TlCdRhCl$_{6}$ (space group No. 149) by hybrid DFT (HSE06) => computed E$_{g}$ (direct) 3.25 eV, computed E$_{g}$ (with SOC) 2.87 eV, computed lowest direct energy gap with spin–orbit effects 3.15 eV
Sr2TbInS5 (space group Cmc21) by DFT (r2SCAN) (remark: 4f levels left out) => computed E$_{g}$ (direct) 2.27 eV
C$_{11}$H$_{18}$O$_{3}$ (space group No. 4) by hybrid DFT (HSE06) => computed E$_{g}$ (direct) 5.77 eV, computed E$_{g}$ (with SOC) 5.73 eV
Cs$_{3}$OAt (space group No. 194) by hybrid DFT (HSE06) => computed E$_{g}$ (direct) 2.54 eV, computed E$_{g}$ (with SOC) 2.50 eV, computed lowest direct energy gap with spin–orbit effects 2.50 eV
TlNdSiS$_{4}$ (space group No. 11) by r²SCAN+rVV10 (remark: 4f levels left out) => computed E$_{g}$ (direct) 2.76 eV, computed E$_{g}$ (with SOC) 2.69 eV, computed lowest direct energy gap with spin–orbit effects 2.73 eV
CoIn$_{2}$Se$_{4}$ (space group No. 121) by r²SCAN+rVV10 => computed E$_{g}$ (direct) 1.48 eV
Na$_{2}$ZrPoO$_{6}$ (space group No. 148) by hybrid DFT (HSE06) => computed E$_{g}$ (direct) 2.89 eV, computed E$_{g}$ (with SOC) 2.69 eV, computed lowest direct energy gap with spin–orbit effects 2.93 eV
Na$_{3}$PrHo$_{2}$Se$_{6}$ (space group No. 12) by hybrid DFT (HSE06) (remark: 4f levels left out) => computed E$_{g}$ (direct) 3.05 eV